Calculated properties

Calculations on a Mo dopant on an As site in AgMgAsO₄ (space group No. 82) (in equilibrium with the phases into which the crystal would decompose) with r²SCAN with HSE06 band edges (remark: further charges may be stable) yield a defect formation energy at mid-gap of 0.76 eV.

With r²SCAN, with HSE06's ε∞, we obtain for GdB₃O₆ (space group No. 2) a total (electronic + ionic) dielectric constant of 7.

Calculations on FrBa₂Cr₂F₁₁ (francium barium chromium fluoride) (space group No. 139) with r²SCAN+U yield a theoretical minimum direct energy gap of 4.14 eV and a theoretical E_gap with SO coupling of 4.11 eV.

With PET-OMat-S (machine-learned potential), we obtain for In4P2AsSb (space group P3m1) (remark: without LO-TO splitting) an ω_max(Γ) of 293 cm⁻¹.